* Mg3TeSe2 (space group Cc): r2SCAN+rVV10 bulk modulus B0 46 GPa
* Sr3In2Ge (space group No. 63): r2SCAN bulk modulus B0 33 GPa
* LuPdGa (space group No. 62): r2SCAN bulk modulus B0 112 GPa
* potassium aluminum tetrafluoride (KAlF4) (space group No. 11): r2SCAN bulk modulus B0 46 GPa
* AgGaGeSe4 (space group No. 82): PBEsol bulk modulus B0 36 GPa
* MoSi2-type Ti2Zn (space group I4/mmm): r2SCAN bulk modulus B0 122 GPa
* ErMoC2 (space group No. 62): r2SCAN bulk modulus B0 213 GPa
* LaRh3P (space group No. 107): r2SCAN bulk modulus B0 164 GPa
* CaPt3CuB (space group No. 191): SevenNet-0 (machine-learned potential) bulk modulus B0 148 GPa
* Bi2Si3O9 (space group No. 176): r2SCAN bulk modulus B0 58 GPa
* Li2NiSnO4 (space group No. 10): r2SCAN+U bulk modulus B0 118 GPa
* Sc3Sn (space group No. 221): r2SCAN bulk modulus B0 70 GPa
* NbNi2 (space group No. 63): MACE-MPA-0 (machine-learned potential) bulk modulus B0 168 GPa
* Ag2MnFe2(PO4)3 (space group No. 15): r2SCAN+U bulk modulus B0 129 GPa
* Y4GeN3 (space group No. 194): r2SCAN bulk modulus B0 133 GPa
* GaSb (space group Pa-3): r2SCAN bulk modulus B0 52 GPa [lab value: GaSb (F-43m): bulk modulus = 56 GPa (polycrystal, 298 K)]
* lutetium oxide hydroxide (LuO(OH)) (space group No. 38): r2SCAN bulk modulus B0 125 GPa
* Eu3Mg4Y (space group No. 123): SevenNet-l3i5 (machine-learned potential) bulk modulus B0 28 GPa
* Ta6NbW5 (space group No. 71): r2SCAN bulk modulus B0 244 GPa
* Zr3MnPd12 (space group No. 123): r2SCAN bulk modulus B0 177 GPa
* CaMn2Ge2 (space group No. 139): r2SCAN bulk modulus B0 67 GPa
* YSnBi (space group No. 63): r2SCAN+rVV10 bulk modulus B0 63 GPa
* Ba2SrCaSe2S2 (space group P2/m): PET-MAD-S 1.6 (machine-learned potential) bulk modulus B0 47 GPa
* LiNbRuSi (space group No. 216): r2SCAN bulk modulus B0 190 GPa
* Zr8Sn2C3N3 (space group No. 164): r2SCAN bulk modulus B0 181 GPa
* AlB4N5 (space group No. 119): GFN1-xTB (tight binding) bulk modulus B0 297 GPa
* MgIrZn (space group No. 38): PBEsol bulk modulus B0 142 GPa
* KRbAg2O4 (space group Amm2): PBEsol bulk modulus B0 31 GPa
* Ta6W3Ru (space group P21/m): r2SCAN bulk modulus B0 251 GPa
* La9In3O2 (space group P-3m1): r2SCAN bulk modulus B0 51 GPa
* barium orthothiosilicate (Ba2SiS4) (space group No. 11): PBEsol bulk modulus B0 33 GPa
* Mn3Pt4Cu (space group Pmmm): r2SCAN bulk modulus B0 188 GPa